Task: estimate the SevenNet-l3i5 (machine-learned potential) result for RbLi₂BrCl₂ (Immm, #71).
Answer: cell volume (12 atoms) 305.3 Å³

Task: estimate the DFT-r2SCAN result for Y₄PtAl (F-43m, #216).
Answer: cell volume (96 atoms) 2527 Å³ and volume per atom 26.32 Å³

Q: What does r2SCAN+rVV10 give for Cu₂MnHfS₄ (Pm, #6)?
A: The cell volume is 141.9 Å³ and the number of formula units Z is 1.

Task: estimate the DFT-r2SCAN result for Pd₅Te₂ (C2/m, #12).
Answer: cell volume 490.3 Å³ and number of atoms in the cell 28

Q: What does DFT-r2SCAN give for ScTa₄C₃F (P-3m1, #164)?
A: The cell volume (18 atoms) is 234.4 Å³.

Task: estimate the DFT-PBE result for GeSi3C6 (Cm).
Answer: cell volume 197.9 Å³, number of atoms in the cell 20 and volume per atom 9.897 Å³

Q: What does DFT-r2SCAN give for Fe₃Se₄ (Fd-3m, #227) (remark: not the ground state)?
A: The cell volume is 1134 Å³ and the number of atoms in the cell is 56.

Q: What does DFT-r2SCAN give for Y₄Sc₅ (Fmmm, #69)?
A: The cell volume (Z = 4) is 1039 Å³.